LiSc$_2$Ge$_2$ (No. 127); r2SCAN; cell volume 186.9 Å³; number of formula units Z 2; volume per atom 18.69 Å³
TmMn$_6$GaGe$_5$ (No. 183); PBE; conventional cell volume (Z = 1) 188.0 Å³
CsKNaSb (No. 164); PBEsol; unit cell volume (Z = 2) 321.9 Å³
CaAuSb (P63mc); AM05; cell volume V 144.1 Å³; number of formula units Z 2; volume per atom 24.02 Å³
Au$_2$Cu$_3$ (No. 139); r2SCAN; cell volume (Z = 2) 139.1 Å³; volume per atom 13.91 Å³
Rb$_2$MgGeTe$_4$ (No. 121); LDA; cell volume V 523.6 Å³; number of formula units Z 2
alpha-Ta$_5$Si$_3$; PBEsol; unit cell volume 498.9 Å³; number of atoms in the cell 32
Cu$_4$Ag$_4$Ge (No. 139); HSE06; conventional cell volume 273.3 Å³; number of formula units Z 2
GaScBAs$_3$ (No. 186); PBE+D3(BJ); volume of the unit cell (Z = 2) 201.6 Å³
ordered MgTe$_{0.25}$Se$_{0.75}$ (No. 166); r2SCAN; volume of the conventional unit cell (hexagonal axes, 48 atoms) 1051 Å³
SrSnBi (No. 63); r2SCAN+rVV10; conventional cell volume 410.6 Å³; number of formula units Z 4
VMnGa$_2$ (No. 216); HISS (remark: doubtful: a missing or small moment may come from starting with too little spin, or none); unit cell volume (16 atoms) 198.9 Å³; volume per atom 12.43 Å³
AuAgSn$_2$ (No. 156); PBEsol; unit cell volume (12 atoms) 269.3 Å³
wurtzite InN (P63mc); LDA; unit-cell volume (4 atoms) 61.08 Å³; volume per atom 15.27 Å³
InGaAlN3 (P3m1); LDA; unit cell volume 72.97 Å³; number of formula units Z 1; volume per atom 12.16 Å³
Al (No. 220); SevenNet-l3i5 (machine-learned potential); volume of the unit cell (12 atoms) 213.2 Å³
Zr$_2$TiS$_3$H$_3$I$_3$ (No. 8); rVV10; unit cell volume 466.5 Å³; number of formula units Z 2; volume per atom 19.44 Å³
GdRu2 (Fd-3m); PBEsol (remark: not the ground state); volume of the conventional unit cell (Z = 8) 416.9 Å³
Cu2ZnSnS4 (I-4); BLYP; unit cell volume (16 atoms) 349.1 Å³
HfZr$_2$S$_6$ (No. 164); MACE-MPA-0 (machine-learned potential); unit-cell volume (9 atoms) 165.9 Å³
CdHg$_2$Te$_3$ (No. 5); PET-OMAD-S+D3(BJ) (machine-learned potential); volume of the unit cell (Z = 2) 333.4 Å³
Mg$_4$AuSn$_2$ (No. 65); r2SCAN; unit cell volume 315.8 Å³; number of formula units Z 2
MgZnZrTiN4 (P2/m); LDA; unit-cell volume 82.17 Å³; number of formula units Z 1
SrAu$_2$ (No. 227); PBEsol; unit cell volume (24 atoms) 531.5 Å³; volume per atom 22.15 Å³